DFT results

At the HISS level, tetragonal RaAuSF in P4/nmm, #129 shows a conventional cell volume of 176.5 Å³ and a number of atoms in the cell of 8.

According to vdW-DF-cx, rhombohedral Li3Al2 in R-3m, #166 has a unit cell volume (hexagonal axes, Z = 3) of 244.2 Å³ and a volume per atom of 16.28 Å³.

According to r2SCAN, orthorhombic HfAlSi in Cmcm, #63 has a unit cell volume (Z = 4) of 202.9 Å³.

According to PET-MAD-S 1.6+D3(BJ) (machine-learned potential), monoclinic WMoSSe3 in P2_1/m, #11 has a cell volume V of 241.2 Å³ and a number of formula units Z of 2.